Q: What does r²SCAN give for LiIO2F2 (space group Pnna)?
A: The volume of the conventional unit cell is 325.0 Å³ and the number of atoms in the cell is 24.

Q: What does r²SCAN give for monoclinic F4PTl (space group C2, monoclinic)?
A: The volume of the conventional unit cell is 217.7 Å³, the number of formula units Z is 2 and the volume per atom is 18.14 Å³.

Q: What does AM05 give for tetragonal BeGeNa2Se4 (space group I-4, tetragonal)?
A: The volume of the conventional unit cell (Z = 2) is 389.1 Å³.

Q: What does r²SCAN give for monoclinic NbZn13 (space group C2/m, monoclinic)?
A: The volume of the conventional unit cell is 432.9 Å³ and the number of atoms in the cell is 28.

Task: estimate the MACE-MPA-0 (machine-learned potential) result for cubic Mo3Ti (space group Fm-3m, cubic).
Answer: volume of the conventional unit cell 253.0 Å³, number of formula units Z 4 and volume per atom 15.81 Å³

Q: What does r²SCAN give for rhombohedral CuInSe2 (copper indium diselenide) (space group R3m, rhombohedral)?
A: The volume of the conventional unit cell (hexagonal axes, Z = 3) is 294.7 Å³.

Q: What does HSE06 give for LiGeNO (space group Pmmn)?
A: The volume of the conventional unit cell (8 atoms) is 68.82 Å³.

Task: estimate the PET-OMAD-S (machine-learned potential) result for monoclinic Ge2Si4W3 (space group Cm, monoclinic).
Answer: volume of the conventional unit cell (18 atoms) 249.9 Å³ and volume per atom 13.88 Å³

Q: What does SevenNet-l3i5 (machine-learned potential) give for trigonal Cd2MgS3 (space group P3m1, trigonal)?
A: The volume of the conventional unit cell (Z = 1) is 150.8 Å³.

Q: What does PBE give for trigonal Li2ZrN2 (lithium zirconium nitride) (space group P-3m1, trigonal)?
A: The volume of the conventional unit cell is 51.16 Å³, the number of formula units Z is 1 and the volume per atom is 10.23 Å³.

Q: What does r²SCAN give for orthorhombic Mg3MnO4 (space group Pmmm, orthorhombic)?
A: The volume of the conventional unit cell (Z = 1) is 77.66 Å³ and the volume per atom is 9.707 Å³.

Task: estimate the SG4 result for monoclinic AgGaSe4Zn2 (space group Pm, monoclinic).
Answer: volume of the conventional unit cell 187.9 Å³ and number of atoms in the cell 8

Q: What does PBE give for hexagonal BSe3Zr6 (space group P6_322, hexagonal)?
A: The volume of the conventional unit cell is 407.8 Å³ and the number of formula units Z is 2.

Q: What does PET-OMat-S (machine-learned potential) give for cubic GeNSc6Sn (space group F-43m, cubic)?
A: The volume of the conventional unit cell (36 atoms) is 701.0 Å³.

Task: estimate the PBEsol result for CaLaAlS4 (space group P21/m).
Answer: volume of the conventional unit cell 315.9 Å³ and number of formula units Z 2

Task: estimate the HSE06+D3 result for orthorhombic BaBiIO2 (space group Cmcm, orthorhombic).
Answer: volume of the conventional unit cell (20 atoms) 477.4 Å³

Task: estimate the r²SCAN result for rhombohedral Cu4NaS3 (space group R-3m, rhombohedral).
Answer: volume of the conventional unit cell (hexagonal axes, Z = 3) 382.1 Å³ and volume per atom 15.92 Å³

Q: What does r²SCAN give for tetragonal Ge2Ir2La (space group I4/mmm, tetragonal)?
A: The volume of the conventional unit cell (Z = 2) is 187.2 Å³.

Q: What does r²SCAN give for rhombohedral C7GeHf2Si6 (space group R3m, rhombohedral)?
A: The volume of the conventional unit cell (hexagonal axes, Z = 3) is 610.5 Å³.

Task: estimate the PET-OMAD-S (machine-learned potential) result for beta-BaP2Zn2.
Answer: volume of the conventional unit cell (10 atoms) 205.1 Å³

Q: What does r²SCAN give for monoclinic ordered Mg0.2Cd0.6Hg0.2O (space group Cm, monoclinic)?
A: The volume of the conventional unit cell is 255.5 Å³, the number of atoms in the cell is 20 and the volume per atom is 12.77 Å³.

Task: estimate the r²SCAN+rVV10 result for tetragonal CoCs2MnO4 (space group I-4, tetragonal).
Answer: volume of the conventional unit cell (16 atoms) 284.0 Å³

Task: estimate the PBEsol result for Rb2K2Ag2AsP (space group P1).
Answer: volume of the conventional unit cell 236.2 Å³ and number of formula units Z 1

Q: What does r²SCAN+rVV10 give for carbon dioxide-I?
A: The volume of the conventional unit cell (12 atoms) is 157.9 Å³ and the volume per atom is 13.16 Å³.

Q: What does PBEsol give for tetragonal ordered SrMg0.25Zn0.75 (space group P4/mmm, tetragonal)?
A: The volume of the conventional unit cell is 236.6 Å³ and the number of atoms in the cell is 8.

Q: What does vdW-DF2 give for LaY2LuO6 (space group P3m1)?
A: The volume of the conventional unit cell (Z = 1) is 150.5 Å³ and the volume per atom is 15.05 Å³.

Q: What does PBE0 give for LiLuF4 (space group I41/a)?
A: The volume of the conventional unit cell is 279.1 Å³, the number of atoms in the cell is 24 and the volume per atom is 11.63 Å³.

Q: What does r²SCAN give for In7Bi3As2Sb2 (space group R3m)?
A: The volume of the conventional unit cell (hexagonal axes, Z = 3) is 1454 Å³.

Task: estimate the PET-OMAD-S (machine-learned potential) result for rhombohedral As7PSc3Y5 (space group R3m, rhombohedral).
Answer: volume of the conventional unit cell (hexagonal axes) 1059 Å³ and number of formula units Z 3

Q: What does PBEsol give for orthorhombic NiSi2Zr (space group Pmn2_1, orthorhombic)?
A: The volume of the conventional unit cell (Z = 2) is 112.5 Å³.

Task: estimate the PET-OMat-S (machine-learned potential) result for Rb2YSbTe4 (space group P2/m).
Answer: volume of the conventional unit cell 306.6 Å³, number of formula units Z 1 and volume per atom 38.33 Å³

Task: estimate the r²SCAN result for orthorhombic AsPd2 (space group Amm2, orthorhombic).
Answer: volume of the conventional unit cell (Z = 2) 95.52 Å³